First-principles data

FeRuP (P-62m, No. 189); r²SCAN; magnetic moment 3.0 μB per formula unit
Ba2LaCuInO7 (I4mm); r²SCAN; magnetic moment 0.00 μB per formula unit
Ti2WHg (P4/mmm, No. 123); r²SCAN; total spin moment 0.00 μB/formula unit
YB3O6 (yttrium metaborate) (C2, No. 5); r2SCAN+rVV10; magnetic moment per formula unit 0.00 μB
Sc4CoCu3 (P4/mmm, No. 123); WC (remark: doubtful); magnetic moment 0.35 μB/formula unit
SrMoTeO6 (P-42_1m, No. 113); r²SCAN; net moment per formula unit 0.00 μB
Hf3Zr4TaC4N4 (I4/mmm, No. 139); r²SCAN; net magnetic moment 0.00 μB/formula unit
Rb4P3 (Cmcm, No. 63); r2SCAN+rVV10; total magnetic moment 0.00 μB/formula unit
Co2NiCu (I4/mmm, No. 139); GGA-PBEsol (remark: another spin order may be lower); magnetic moment per formula unit 3.94 μB
Lu5Ni2Sb (I4/mcm, No. 140); GGA-PBE; total spin moment 0.00 μB per formula unit
Sc2CSe (R-3m); r2SCAN+rVV10; net moment per formula unit 0.00 μB
ScCrHfO5 (Cmc21); GGA-PBE; total spin moment 0.00 μB/formula unit
Ca2BeGe2O7 (P-42_1m, No. 113); r²SCAN; total magnetization 0.00 μB per formula unit
Pt5Co3Al8 (Pmmm, No. 47); r²SCAN (remark: another spin order may be lower); net moment per formula unit 3.15 μB
TaSiAs (P4/nmm, No. 129); r2SCAN+rVV10; total magnetic moment 0.00 μB/formula unit
RbMnO4 (rubidium permanganate) (P2_1/c, No. 14); r2SCAN+rVV10; magnetic moment per formula unit 0.00 μB